DFT results

When monoclinic UAg2Rb3Cl9 (C2/m) is calculated with r2SCAN+U, the conduction-band density-of-states effective mass is 4.4 mₑ, the effective conduction band density of states (300 K) is 2.3e+20 cm^-3, the energy distance to the next-lowest conduction band with the same spin orientation is 0.06 eV, the energy offset to the CBM of the other spin channel is 1.01 eV, the valence-band hole effective mass is 1.8 mₑ and the DOS effective mass m*_DOS (holes) is 1.6 mₑ.
We ran r2SCAN+U on monoclinic Fe4P3O12 (Cc) and found that its conduction-band density-of-states effective mass is 22 mₑ, its effective conduction band density of states (300 K) is 2.6e+21 cm^-3, its energy distance to the next-lowest conduction band with the same spin orientation is 0.00 eV, its DOS effective mass m*_DOS (holes) is 18 mₑ, its valence band effective density of states Nv at room temperature is 1.9e+21 cm^-3 and its energy offset ΔE to the next same-spin valence band is 0.00 eV.
When trigonal TiMn2S6 (P-3m1) is calculated with r2SCAN+rVV10, the conduction-band density-of-states effective mass is 2.8 mₑ, the effective conduction band density of states (300 K) is 1.1e+20 cm^-3, the energy distance to the next-lowest conduction band with the same spin orientation is 0.30 eV, the energy offset to the CBM of the other spin channel is 0.01 eV, the valence-band hole effective mass is 0.83 mₑ and the DOS effective mass m*_DOS (holes) is 2.1 mₑ.
When Cs3Br3F (C2/m) is calculated with r2SCAN+rVV10, the conduction-band density-of-states effective mass is 15 mₑ, the effective conduction band density of states (300 K) is 1.5e+21 cm^-3, the energy separation to the next conduction band is 3.19 eV, the valence-band hole effective mass is 4.9 mₑ, the DOS effective mass m*_DOS (holes) is 6.3 mₑ and the valence band effective density of states Nv at room temperature is 3.9e+20 cm^-3.
When monoclinic CuLiF3 (Cc) is calculated with DFT-r2SCAN, the conduction-band density-of-states effective mass is 18 mₑ, the effective conduction band density of states (300 K) is 1.9e+21 cm^-3, the energy distance to the next-lowest conduction band with the same spin orientation is 0.00 eV, the valence-band hole effective mass is 14 mₑ, the DOS effective mass m*_DOS (holes) is 16 mₑ and the valence band effective density of states Nv at room temperature is 1.5e+21 cm^-3.
We ran DFT-r2SCAN on Na2Tl2PtO6 (C2/m) and found that its conduction-band density-of-states effective mass is 0.56 mₑ, its effective conduction band density of states (300 K) is 1.1e+19 cm^-3, its energy separation to the next conduction band is 1.90 eV, its valence-band hole effective mass is 2.6 mₑ, its DOS effective mass m*_DOS (holes) is 8.7 mₑ and its valence band effective density of states Nv at room temperature is 6.4e+20 cm^-3.
When cubic SnIn4Se4 (Pa-3) is calculated with r2SCAN+rVV10, the conduction-band density-of-states effective mass is 0.14 mₑ, the effective conduction band density of states (300 K) is 1.4e+18 cm^-3, the energy separation to the next conduction band is 0.61 eV, the valence-band hole effective mass is 1.1 mₑ, the DOS effective mass m*_DOS (holes) is 2.4 mₑ and the valence band effective density of states Nv at room temperature is 9.1e+19 cm^-3.
We ran DFT-r2SCAN on monoclinic Nb3AgO8 (Cm) and found that its conduction-band density-of-states effective mass is 1.6 mₑ, its effective conduction band density of states (300 K) is 5.1e+19 cm^-3, its energy separation to the next conduction band is 0.58 eV, its valence-band hole effective mass is 5.9 mₑ, its DOS effective mass m*_DOS (holes) is 8.1 mₑ and its valence band effective density of states Nv at room temperature is 5.8e+20 cm^-3.
When trigonal MnCdMgTe3 (P3m1) is calculated with r2SCAN+rVV10, the conduction-band density-of-states effective mass is 1.7 mₑ, the effective conduction band density of states (300 K) is 5.5e+19 cm^-3, the energy distance to the next-lowest conduction band with the same spin orientation is 0.12 eV, the valence-band hole effective mass is 0.85 mₑ, the DOS effective mass m*_DOS (holes) is 1.7 mₑ and the valence band effective density of states Nv at room temperature is 5.4e+19 cm^-3.
We ran r2SCAN+rVV10 on orthorhombic HgNaFrSe2 (Cmme) and found that its conduction-band density-of-states effective mass is 0.33 mₑ, its effective conduction band density of states (300 K) is 4.8e+18 cm^-3, its energy separation to the next conduction band is 0.59 eV, its valence-band hole effective mass is 1.7 mₑ, its DOS effective mass m*_DOS (holes) is 4.7 mₑ and its valence band effective density of states Nv at room temperature is 2.6e+20 cm^-3.
When monoclinic Ga3Cu3Te4Se2 (C2) is calculated with r2SCAN+rVV10, the conduction-band density-of-states effective mass is 0.084 mₑ, the effective conduction band density of states (300 K) is 6.1e+17 cm^-3, the energy separation to the next conduction band is 0.72 eV, the valence-band hole effective mass is 0.53 mₑ, the DOS effective mass m*_DOS (holes) is 0.86 mₑ and the valence band effective density of states Nv at room temperature is 2e+19 cm^-3.
When Ca2Mg2Bi3 (C2/m) is calculated with r2SCAN+rVV10, the conduction-band density-of-states effective mass is 0.33 mₑ, the effective conduction band density of states (300 K) is 4.9e+18 cm^-3, the energy separation to the next conduction band is 0.66 eV, the valence-band hole effective mass is 0.34 mₑ, the DOS effective mass m*_DOS (holes) is 0.88 mₑ and the valence band effective density of states Nv at room temperature is 2.1e+19 cm^-3.
We ran DFT-r2SCAN on orthorhombic RhPtAgO4 (Imma) and found that its conduction-band density-of-states effective mass is 2.3 mₑ, its effective conduction band density of states (300 K) is 8.7e+19 cm^-3, its energy separation to the next conduction band is 0.17 eV, its valence-band hole effective mass is 3.7 mₑ, its DOS effective mass m*_DOS (holes) is 7.6 mₑ and its valence band effective density of states Nv at room temperature is 5.3e+20 cm^-3.
We ran DFT-r2SCAN on La2O2Se (P63/mmc) and found that its conduction-band density-of-states effective mass is 1.9 mₑ, its effective conduction band density of states (300 K) is 6.4e+19 cm^-3, its energy separation to the next conduction band is 0.15 eV, its valence-band hole effective mass is 1.4 mₑ, its DOS effective mass m*_DOS (holes) is 2.4 mₑ and its valence band effective density of states Nv at room temperature is 9.4e+19 cm^-3.
When monoclinic Sn2BiKF8 (P2/m) is calculated with r2SCAN+rVV10, the conduction-band density-of-states effective mass is 2.1 mₑ, the effective conduction band density of states (300 K) is 7.8e+19 cm^-3, the energy separation to the next conduction band is 0.17 eV, the valence-band hole effective mass is 1.6 mₑ, the DOS effective mass m*_DOS (holes) is 3.7 mₑ and the valence band effective density of states Nv at room temperature is 1.8e+20 cm^-3.
We ran DFT-r2SCAN on monoclinic CeLa2Rb2O6 (C2/m) and found that its conduction-band density-of-states effective mass is 42 mₑ, its effective conduction band density of states (300 K) is 6.8e+21 cm^-3, its energy separation to the next conduction band is 0.20 eV, its valence-band hole effective mass is 4.0 mₑ, its DOS effective mass m*_DOS (holes) is 7.2 mₑ and its valence band effective density of states Nv at room temperature is 4.8e+20 cm^-3.
When HgInGaSe4 (I-4) is calculated with r2SCAN+rVV10, the conduction-band density-of-states effective mass is 0.13 mₑ, the effective conduction band density of states (300 K) is 1.2e+18 cm^-3, the energy separation to the next conduction band is 1.41 eV, the valence-band hole effective mass is 0.72 mₑ, the DOS effective mass m*_DOS (holes) is 1.7 mₑ and the valence band effective density of states Nv at room temperature is 5.4e+19 cm^-3.
We ran DFT-r2SCAN on Li3TbEr2Se6 (C2/m) and found that its conduction-band density-of-states effective mass is 1.2 mₑ, its effective conduction band density of states (300 K) is 3.1e+19 cm^-3, its energy separation to the next conduction band is 0.57 eV, its valence-band hole effective mass is 0.77 mₑ, its DOS effective mass m*_DOS (holes) is 2.2 mₑ and its valence band effective density of states Nv at room temperature is 8.1e+19 cm^-3.
When C10H24GaN3 (P-1) is calculated with r2SCAN+rVV10, the conduction-band density-of-states effective mass is 1.8 mₑ, the effective conduction band density of states (300 K) is 5.8e+19 cm^-3, the energy separation to the next conduction band is 0.22 eV, the valence-band hole effective mass is 16 mₑ, the DOS effective mass m*_DOS (holes) is 10 mₑ and the valence band effective density of states Nv at room temperature is 8.1e+20 cm^-3.
We ran r2SCAN+rVV10 on tetragonal Sc2Ba3O5Br2 (I4/mmm) and found that its conduction-band density-of-states effective mass is 0.94 mₑ, its effective conduction band density of states (300 K) is 2.3e+19 cm^-3, its energy separation to the next conduction band is 0.00 eV, its valence-band hole effective mass is 2.5 mₑ, its DOS effective mass m*_DOS (holes) is 4.1 mₑ and its valence band effective density of states Nv at room temperature is 2.1e+20 cm^-3.
We ran r2SCAN+rVV10 on monoclinic C8H7BrClNO (P2_1/c) and found that its conduction-band density-of-states effective mass is 3.1 mₑ, its effective conduction band density of states (300 K) is 1.4e+20 cm^-3, its energy separation to the next conduction band is 0.00 eV, its valence-band hole effective mass is 3.1 mₑ, its DOS effective mass m*_DOS (holes) is 4.9 mₑ and its valence band effective density of states Nv at room temperature is 2.7e+20 cm^-3.
We ran r2SCAN+rVV10 on monoclinic C12H10Br2N2 (P2_1/c) and found that its conduction-band density-of-states effective mass is 2.3 mₑ, its effective conduction band density of states (300 K) is 8.9e+19 cm^-3, its energy separation to the next conduction band is 0.00 eV, its valence-band hole effective mass is 4.8 mₑ, its DOS effective mass m*_DOS (holes) is 4.0 mₑ and its valence band effective density of states Nv at room temperature is 2e+20 cm^-3.
We ran r2SCAN+rVV10 on C7H6N6O6 (P-1) and found that its conduction-band density-of-states effective mass is 9.1 mₑ, its effective conduction band density of states (300 K) is 6.9e+20 cm^-3, its energy separation to the next conduction band is 0.07 eV, its valence-band hole effective mass is 12 mₑ, its DOS effective mass m*_DOS (holes) is 11 mₑ and its valence band effective density of states Nv at room temperature is 9.4e+20 cm^-3.
We ran DFT-r2SCAN on rhombohedral MgBa2Te3O12 (R-3m) and found that its conduction-band density-of-states effective mass is 0.40 mₑ, its effective conduction band density of states (300 K) is 6.4e+18 cm^-3, its energy separation to the next conduction band is 2.73 eV, its valence-band hole effective mass is 2.9 mₑ, its DOS effective mass m*_DOS (holes) is 8.5 mₑ and its valence band effective density of states Nv at room temperature is 6.2e+20 cm^-3.